Computed values

Task: estimate the r2SCAN result for orthorhombic B4NScTi4Zn (Pmmm, No. 47).
Answer: logarithmic average phonon frequency ω_log 39.9 meV and electron–phonon coupling constant times mean square phonon energy in r2SCAN 558 meV²

Task: estimate the r2SCAN result for monoclinic Si4Ti3V (Pm, No. 6).
Answer: logarithmic average phonon frequency ω_log 27.0 meV and electron–phonon coupling constant times mean square phonon energy in r2SCAN 323 meV²